DyNiAl (P-62m, no. 189) was studied in r²SCAN, harmonic, where its DFT (r2SCAN) vibrational entropy at T = 298 K equals 103.2 J/(mol K), its r2SCAN maximum zone-center phonon frequency without the nonanalytic correction equals 302 1/cm, its max. imag. phonon freq. (r2SCAN, listed as negative, 0 if none) equals 0 1/cm, its lowest zone-centre optical mode frequency calculated with r2SCAN (negative if imaginary) equals 93 1/cm, its mean vibrational frequency from the r²SCAN functional equals 164 1/cm and its phonon zero-point energy computed with the r2SCAN functional equals 30.6 meV atom⁻¹.
Y3FeO6 (Cmc2_1, no. 36) was studied in r²SCAN+U, where its CV at 50 K equals 24 J/(mol K), its CV at 100 K equals 79 J/(mol K), its CV at 200 K equals 158 J/(mol K), its CV at 298 K equals 197 J/(mol K), its CV at 600 K equals 234 J/(mol K) and its CV at 1000 K equals 244 J/(mol K).
Within r2SCAN meta-GGA, MgTiIrIn (P4mm, no. 99) is found to have a hull distance of 18 meV atom⁻¹, a cohesion energy of 4.52 eV/atom, an electronic DOS g(EF) of 0.14 per eV per atom, an unenhanced Sommerfeld coefficient γ of 1.32 mJ/(mol K²), a ρ_calc of 8.88 g/cc and a formation energy per atom including spin-orbit coupling of -0.527 eV/atom.
Within r2SCAN meta-GGA, MgTiNi2Bi2 (I-42d, no. 122) is found to have a CV at 50 K of 41.4 J/(mol K), a CV at 100 K of 93.0 J/(mol K), a CV at 200 K of 130.8 J/(mol K), a CV at 298 K of 140.4 J/(mol K), a CV at 600 K of 147.6 J/(mol K) and a CV at 1000 K of 148.8 J/(mol K).
Within PET-OMat, harmonic, at constant volume, on a structure that the potential relaxed and DFT didn't, Y2Ni2S5 (Cmc2_1, no. 36) is found to have a harmonic vibrational heat capacity at T = 298 K using a machine-learning force field (MLFF) of 207.0 J/(mol K).
SrFeTeO6 (C2) was studied in harmonic phonons (r²SCAN, with PBEsol+U's Born charges), where its upper bound over lower bound of the lowest forbidden phonon frequency range (DFT-r2SCAN, 1 if there is none) equals 1.01, its phonon zero-point energy computed with the r2SCAN functional equals 68.9 meV atom⁻¹, its DFT (r2SCAN) vibrational entropy at T = 298 K equals 175.5 J/(mol K) and its harmonic vibrational heat capacity at 298 K calculated with r2SCAN equals 168.3 J/(mol K).
Within r2SCAN meta-GGA, Ca2PdZn4Si3 (P-4m2, no. 115) is found to have a hull distance of 81 meV atom⁻¹, a cohesion energy of 3.22 eV/atom, an electronic DOS g(EF) of 0.29 per eV per atom, an unenhanced Sommerfeld coefficient γ of 6.9 mJ/(mol K²) and a ρ_calc of 4.98 g/cc.
Within r²SCAN+rVV10, Zn3SnSb3 (R-3, no. 148) is found to have a hull distance of 98 meV atom⁻¹, a cohesion energy of 2.38 eV/atom, an electronic DOS g(EF) of 0.29 per eV per atom, an unenhanced Sommerfeld coefficient γ of 4.76 mJ/(mol K²), a ρ_calc of 6.34 g/cc and a formation energy per atom including spin-orbit coupling of 0.034 eV/atom.